First-principles data

According to HSE06, tetragonal Fr<sub>2</sub>VCl<sub>5</sub>F [I4mm, No. 107] has a calculated lowest direct bandgap of 2.80 eV and a calculated E<sub>gap</sub> with SO coupling of 2.78 eV.